{"formula": "Cu₂Cd₀.₇₅Zn₀.₂₅GeS₄", "sg": "Pmn2₁, no. 31", "case": "statistically disordered mixed crystal", "xc": "r²SCAN", "mean nearest-neighbour Cd–S distance [Å]": 2.54, "mean nearest-neighbour Zn–S distance [Å]": 2.37}